Simulation summary

* monoclinic ZrS$_3$ (001)/tetragonal CuAlS$_2$ (110) stack: r²SCAN+rVV10 with HSE06 band edges E$_v$(ZrS$_3$) - E$_v$(CuAlS$_2$) -1.12 eV, E$_c$(ZrS$_3$) - E$_c$(CuAlS$_2$) -2.29 eV
* Cu$_2$AuAl (I$\bar{4}$m2): r²SCAN density of states at the Fermi level with spin-orbit coupling 0.31 per eV per atom
* CaPtZnSi$_2$ (I$\bar{4}$m2): r²SCAN C11 185 GPa, C12 50.6 GPa, C13 82.9 GPa, C33 211 GPa, C44 63.0 GPa, C66 35.3 GPa
* Li$_4$Pd$_2$GeTe(113) (P$\bar{4}$m2): r²SCAN+rVV10 surface energy 0.88 J m-2
* zinc-blende CdTe (F-43m): r²SCAN direction-averaged lattice contribution to the thermal conductivity at 300 K 6.502 W/m·K, mean phonon thermal conductivity κ$_{ph}$ at 300 K, excluding phonon-isotope scattering 6.642 W/m·K; vs experiment: thermal conductivity = 0.06 W/(cm K) (300 K)
* Fe5Al3 (Im-3m): r²SCAN magnetization M 1.50 Bohr magnetons per atom
* ScV2Al4 (I4/mmm): r²SCAN Sc 3d partial density of states at the Fermi level per eV per Sc atom 0.74, V 3d partial density of states at the Fermi level per eV per V atom 0.51, Al 3p partial density of states at the Fermi level per eV per Al atom 0.14
* cubic ZnGa$_2$O$_4$ (110) covered by cubic ScPt (110): r²SCAN+rVV10 shortest nearest-neighbor distance across the interface 1.93 angstrom, interfacial dipole -1.36 eV
* MnTi(SO$_4$)$_3$ (R3c): r²SCAN+U shifted to the HSE06 gap real part of the refractive index at 589 nm with the electric field perpendicular to c 1.81, index of refraction for c-polarized light (589 nm) 1.84
* L12 Ni$_3$Si (100) covered by hexagonal WN (0001), coincidence cell 2: r²SCAN+rVV10 work of separation W$_{sep}$ 6.64 J m-2, shortest nearest-neighbor distance across the interface 2.43 angstrom, Φ(WN) − Φ(Ni$_3$Si) 0.234 eV
* KPdSb2 (R3m): r²SCAN+rVV10 reflectivity (450 nm) 43 %, reflectivity (550 nm) 48 %, reflectivity (633 nm) 45 %, reflectivity (650 nm) 45 %
* Na$_2$LiMnF$_6$ (P2$_1$/c): r²SCAN+U atomic volume 11.1 Å³/atom